* MnAsO4·H2O (C2/c): r²SCAN+U electron effective mass 6.20 m_e